{"formula": "wurtzite-stannite Cu2ZnGeS4", "sg": "Pmn21", "case": "(120) surface, ending in CuS over ZnS and CuS", "xc": "DFT (r2SCAN)", "Δz of surface Cu (positive away from the slab center) [Å]": -0.49, "Δz of surface S (positive away from the slab center) [Å]": 0.00}
{"formula": "scheelite-type lutetium orthovanadate (101) surface", "case": "Lu-terminated, with O beneath", "xc": "DFT (r2SCAN)", "Δz of surface Lu (positive away from the slab center) [Å]": -0.35}